Calculations on Sr3YV2O8 in P4mm (double counting: following, kelvin: 600) with PBEsol+DMFT at 600 K, paramagnetic yield a paramagnet's largest lasting local moment along one axis by DMFT of 2.8 μB and a largest instantaneous local moment along one axis by DMFT of 2.97 μB.

Calculations on rhombohedral VFeO₃ in R32, rhombohedral (double counting: following, kelvin: 600) with PBEsol+DMFT at 600 K, paramagnetic yield a paramagnet's largest lasting local moment along one axis by DMFT of 4.7 μB and a largest instantaneous local moment along one axis by DMFT of 4.77 μB.

With PBEsol+DMFT at 600 K with a fixed double counting, paramagnetic, we obtain for triclinic Ti₃MnO₆ in P1, triclinic (double counting: fixed, kelvin: 600) a paramagnet's largest lasting local moment along one axis by DMFT of 4.74 μB and a largest instantaneous local moment along one axis by DMFT of 4.76 μB.

With PBEsol+DMFT at 600 K with a fixed double counting, paramagnetic, we obtain for rhombohedral RuCoCl₆ in R3, rhombohedral (double counting: fixed, kelvin: 600) a paramagnet's largest lasting local moment along one axis by DMFT of 2.6 μB.